Simulation summary

According to BLYP, Ta2GaC MAX phase (P63/mmc) has a volume of the conventional unit cell of 119.9 Å³ and a number of atoms in the cell of 8.
At the LDA level, rhombohedral ordered In0.5Ga0.5Se (R3m) shows a volume of the conventional unit cell (hexagonal axes, 12 atoms) of 310.3 Å³ and a volume per atom of 25.86 Å³.
At the r2SCAN+rVV10 level, orthorhombic InSnGeAs (Pmn21) shows a volume of the conventional unit cell (8 atoms) of 226.7 Å³ and a volume per atom of 28.34 Å³.
According to r2SCAN+U, orthorhombic Rb2KCoF6 (Immm) has a volume of the conventional unit cell of 343.2 Å³, a number of formula units Z of 2 and a volume per atom of 17.16 Å³.